DFT results

[r2SCAN+SOC] Bi3AlO6 [Cmc21]: valence spin splitting = 1 meV, conduction spin splitting = 490 meV
[r2SCAN+rVV10] BaRhSb2 [Cmcm]: unscreened plasma energy of free electrons = 3.59 eV, least unscreened plasma energy over polarisations = 2.70 eV, lowest plasmon = 12.19 eV, plasmonic quality −ε1/ε2 at 633 nm = 0.01, sunlight absorbed by an opaque piece = 48 %, daylight through a 10 nm film = 34 %
[r2SCAN+U] monoclinic Ba2FeO4 [P21/c, No. 14]: electrons per atom (filled shells, Ba 5p) = 5.9, band centre from the valence band top (filled shells, Ba 5p) = -11.02 eV, electrons per atom (filled shells, Fe 3d) = 5.8, band centre from the valence band top (filled shells, Fe 3d) = -4.73 eV, electrons per atom (filled shells, O 2p) = 5.2, band centre from the valence band top (filled shells, O 2p) = -2.08 eV
[r²SCAN] cubic Li3As (lithium arsenide) [Fm-3m, No. 225]: density = 2.832 g/cm³; vs experimental value: Li3As (hexagonal, P63/mmc): density = 2.42 g/cm³ (calculated density)
[HSE06] monoclinic LaO4Y [Cm, No. 8]: theoretical least direct gap = 5.59 eV
[r²SCAN] tetragonal CoPd3 [I4/mmm, No. 139]: magnetic moment = 0.79 μB per atom; vs experimental value: CoPd3 (phase not stated): saturation moment per atom = 0.85 μB (extrapolated to 0 K and infinite field, magnetic induction)
[r2SCAN+rVV10] trigonal GeInTe3 [P-31m, No. 162], at 600 K: median free path (heat carriers) = 17 nm, median speed (heat carriers) = 1.8 km/s, median lifetime (heat carriers) = 8.4 ps
[r²SCAN] monoclinic Pu2S6Tl3V [C2/m, No. 12]: site moments (Pu) = 4.67 μB, site moments (V) = 2.02 μB
[HSE06+SOC] orthorhombic Ca3Ga5 [Cmcm, No. 63]: undoped Seebeck coefficient (c, 600 K) = 26 μV/K, undoped Seebeck coefficient (c, 900 K) = 36 μV/K
[r²SCAN] orthorhombic GeO5RhY [Pbam, No. 55], (121) facet: surface energy = 1.58 J/m²
[r²SCAN] rhombohedral BBrO3Zn2 [R-3c, No. 167]: electron effective mass = 0.46 electron masses
[PBEsol] ThFeH6 [R-3m]: lattice constant a = 4.374 Å, lattice constant c = 10.74 Å
[HSE06] tetragonal Ag4Br5Li [I4/m, No. 87]: volume = 24.2 Å³ per atom
[HSE06+SOC] monoclinic BiInO6Sr2 [P21/c, No. 14], electron carriers: Seebeck coefficient at 600 K (doping 1e+18 per cm³) = -475 μV/K, Seebeck coefficient at 600 K (doping 1e+19 per cm³) = -280 μV/K, Seebeck coefficient at 600 K (doping 1e+20 per cm³) = -112 μV/K
[HSE06+SOC] monoclinic GeS4Sr2 [P21/m, No. 11], electron carriers: Seebeck coefficient at 300 K (doping 1e+18 per cm³) = -503 μV/K, Seebeck coefficient at 300 K (doping 1e+19 per cm³) = -311 μV/K, Seebeck coefficient at 300 K (doping 1e+20 per cm³) = -152 μV/K, Seebeck coefficient at 300 K (doping 1e+21 per cm³) = -46 μV/K
[r2SCAN+rVV10] monoclinic IrSe4Ti [C2/m, No. 12]: reflectance (450 nm) = 38 %, reflectance (550 nm) = 36 %, reflectance (633 nm) = 42 %, reflectance (650 nm) = 43 %
[LDA] CaSn2Bi2 [R-3m]: volume = 30.5 Å³ per atom
[r2SCAN+rVV10] CuMnP2S6 [C2]: mean Bader charge (Cu) = 0.71 e, mean Bader charge (Mn) = 1.29 e, mean Bader charge (P) = 1.34 e, mean Bader charge (S) = -0.78 e
[r²SCAN] rhombohedral O12Rb2W3Zr [R-3m, No. 166]: energy above hull = 20 meV/atom, cohesive energy = 6.21 eV/atom, density = 5.92 g/cm³, formation energy with spin-orbit coupling = -2.579 eV/atom
[r2SCAN+rVV10] hexagonal Bi3Ca2Sr3 [P63/mcm, No. 193]: mean Bader basin volume (Sr) = 24.0 Å³, mean Bader basin volume (Ca) = 16.5 Å³, mean Bader basin volume (Bi) = 56.2 Å³
[r2SCAN+rVV10] monoclinic BrCl2Y2 [C2/m, No. 12]: energy above hull = 0.0 meV/atom, cohesive energy = 4.65 eV/atom, density = 4.11 g/cm³
[r2SCAN shifted to the HSE06 gap] rhombohedral Nb4Se8Si [R3m, No. 160]: theoretical onset above band gap = 0.20 eV, onset of direct absorption at 10 per μm = 1.61 eV, direct absorption at 589 nm = 29 per μm, efficiency of an ideal solar cell 0.5 μm thick by direct absorption = 24.3 %
[r2SCAN+rVV10] orthorhombic GaSr2Te5Y [Cmc21, No. 36], (100) facet, terminated by half a layer of GaSr2Te5Y over GaSr2Te5Y: theoretical gap at face = 0.86 eV
[r2SCAN+rVV10] Na2Ag2PaTe4 [C2/m]: mean Bader charge (Na) = 0.86 e, mean Bader charge (Ag) = 0.06 e, mean Bader charge (Pa) = 1.89 e, mean Bader charge (Te) = -0.93 e